{"formula": "Ba2LaAsO6", "sg": "#225", "xc": "DFT-PBEsol", "remark": "doubtful: two programs disagree under PBEsol", "lowest optical phonon at the zone centre (negative if imaginary) [cm⁻¹]": 36.66, "mean lattice thermal conductivity at 300 K [W/(m K)]": 3.356, "mean lattice thermal conductivity at 300 K with a single isotope of each element [W/(m K)]": 3.361}
{"formula": "RbLiI2", "sg": "Immm", "xc": "DFT (r2SCAN)", "highest zone-centre vibration of the computed cell [cm⁻¹]": 323.7}